Computed values

We ran r²SCAN+U on Cr2VO5 (space group Cc) and found that its volume of the conventional unit cell (Z = 4) is 320.6 Å³ and its volume per atom is 10.02 Å³.
We ran r²SCAN on Ba3Dy4O9 (space group P-62c) and found that its volume of the conventional unit cell is 544.6 Å³ and its number of atoms in the cell is 32.
We ran HSE06 on HfWO5 (space group C2/c) and found that its volume of the conventional unit cell is 486.9 Å³ and its number of atoms in the cell is 28.
When CuInSSe (space group I212121) is calculated with r²SCAN, the volume of the conventional unit cell (Z = 4) is 365.3 Å³.
When TiZrN2 (space group P-6m2) is calculated with PBE, the volume of the conventional unit cell is 43.82 Å³ and the number of formula units Z is 1.
We ran r²SCAN on K3SnO3(NH2) (space group P-1) and found that its volume of the conventional unit cell (Z = 2) is 322.2 Å³ and its volume per atom is 16.11 Å³.
When LiBO2 (space group P21/c) is calculated with PET-OMat (a learned potential that was trained on PBE), at its own relaxed structure and not DFT's, the volume of the conventional unit cell is 156.0 Å³, the number of atoms in the cell is 16 and the volume per atom is 9.750 Å³.
We ran r²SCAN on LiPt2Be (space group R-3m) and found that its volume of the conventional unit cell (hexagonal axes, Z = 3) is 156.7 Å³.
When Nb2TaRu3 (space group P4/mmm) is calculated with PBE, the volume of the conventional unit cell (6 atoms) is 96.09 Å³.
We ran PBE on fluorite-type cobalt disilicide (space group Fm-3m) and found that its volume of the conventional unit cell is 155.2 Å³ and its number of atoms in the cell is 12.
When TcAg2Zn (space group P-3m1) is calculated with r²SCAN, the volume of the conventional unit cell is 125.0 Å³ and the number of atoms in the cell is 8.
When Ba6AsSe3S2 (space group C2/m) is calculated with r²SCAN+rVV10, the volume of the conventional unit cell (Z = 2) is 845.3 Å³.
We ran r²SCAN+rVV10 on MgGa2Br8 (space group P-1) and found that its volume of the conventional unit cell (11 atoms) is 333.1 Å³ and its volume per atom is 30.28 Å³.
We ran PBE on Ta2V3Ge (space group P6_3/mmc) and found that its volume of the conventional unit cell (12 atoms) is 181.9 Å³ and its volume per atom is 15.16 Å³.
We ran PBE on Au4SSe (space group Amm2) and found that its volume of the conventional unit cell is 307.2 Å³ and its number of formula units Z is 2.
When AgMn2GaTe4 (space group I-42m) is calculated with HISS, the volume of the conventional unit cell is 504.4 Å³ and the number of atoms in the cell is 16.
When Ta2Ru3Zn2 (space group I4/mmm) is calculated with r²SCAN, the volume of the conventional unit cell (Z = 2) is 207.8 Å³.
When Zr2InMg (space group P4/mmm) is calculated with PET-OMAD-S (machine-learned potential), the volume of the conventional unit cell is 85.72 Å³, the number of atoms in the cell is 4 and the volume per atom is 21.43 Å³.
When germanium (Ge) (space group Cmcm) is calculated with PBE, the volume of the conventional unit cell is 618.1 Å³ and the number of atoms in the cell is 24.
We ran r²SCAN on La2CuZn (space group P4/mmm) and found that its volume of the conventional unit cell is 101.7 Å³ and its number of atoms in the cell is 4.
When Ta2Nb2C3 (space group R3m) is calculated with PBEsol, the volume of the conventional unit cell (hexagonal axes) is 255.6 Å³, the number of atoms in the cell is 21 and the volume per atom is 12.17 Å³.
We ran HSE06 on Ag2BiO3 (space group Pc) and found that its volume of the conventional unit cell is 366.7 Å³ and its number of formula units Z is 4.
We ran r²SCAN on CoPt2B2 (space group R-3m) and found that its volume of the conventional unit cell (hexagonal axes, Z = 3) is 170.7 Å³.
We ran r²SCAN on SrRu2Si2 (space group I4/mmm) and found that its volume of the conventional unit cell is 183.5 Å³, its number of atoms in the cell is 10 and its volume per atom is 18.35 Å³.